{"compound": "Tl3TmSc2Se6", "space_group": "C2/m", "method": "r²SCAN+rVV10", "unit cell volume (24 atoms) [Å³]": 631.7}
{"compound": "monoclinic GeSi2P4", "space_group": "P21/m, No. 11", "method": "DFT-PBEsol", "cell volume (14 atoms) [Å³]": 305.4}
{"compound": "rhombohedral ScInO3", "space_group": "R32, No. 155", "method": "RPBE", "unit cell volume (hexagonal axes) [Å³]": 391.3, "number of atoms in the cell": 30}
{"compound": "alpha-cristobalite SiO2", "method": "non-SCC DFTB (tight binding)", "cell volume V (Z = 4) [Å³]": 162.2}
{"compound": "trigonal V2C", "space_group": "P-3m1, No. 164", "method": "PET-OMat-S (machine-learned potential)", "unit cell volume (3 atoms) [Å³]": 32.71}
{"compound": "cubic V6FeIr", "space_group": "Pm-3, No. 200", "method": "BEEF-vdW", "unit cell volume [Å³]": 105.4, "number of atoms in the cell": 8}
{"compound": "NaSnBr3", "space_group": "Cm", "method": "r²SCAN+rVV10", "unit-cell volume (Z = 2) [Å³]": 323.9, "volume per atom [Å³]": 32.39}
{"compound": "orthorhombic Hg2ZnTe3", "space_group": "Imm2, No. 44", "method": "MACE-MPA-0 (machine-learned potential)", "volume of the unit cell [Å³]": 413.6, "number of atoms in the cell": 12}
{"compound": "tetragonal Ta3Te2", "space_group": "I4/mmm, No. 139", "method": "r²SCAN+D4", "cell volume V [Å³]": 226.1, "number of atoms in the cell": 10, "volume per atom [Å³]": 22.61}
{"compound": "monoclinic RhSnTe", "space_group": "P21/c, No. 14", "method": "DFT-r2SCAN", "volume of the unit cell [Å³]": 271.3, "number of atoms in the cell": 12, "volume per atom [Å³]": 22.61}
{"compound": "Ce2Co5B2", "space_group": "R-3m", "method": "DFT-r2SCAN", "unit cell volume (hexagonal axes) [Å³]": 657.7, "number of formula units Z": 6, "volume per atom [Å³]": 12.18}
{"compound": "orthorhombic Sc2TaAsO8", "space_group": "Cmmm, No. 65", "method": "AM05", "volume of the unit cell (24 atoms) [Å³]": 269.7}
{"compound": "wurtzite AlAs", "method": "MACE-MPA-0+D3(BJ) (machine-learned potential)", "volume of the unit cell (4 atoms) [Å³]": 91.60}
{"compound": "monoclinic CsCr5Te2S6", "space_group": "C2/m, No. 12", "method": "DFT-PBE", "unit cell volume [Å³]": 591.9, "number of formula units Z": 2}
{"compound": "tetragonal Ba3HfRe2O9", "space_group": "P4/mmm, No. 123", "method": "DFT-r2SCAN", "volume of the conventional unit cell [Å³]": 206.2, "number of atoms in the cell": 15}
{"compound": "orthorhombic La5NiTe2", "space_group": "Pbam, No. 55", "method": "DFT-PBEsol", "unit cell volume [Å³]": 465.3, "number of formula units Z": 2}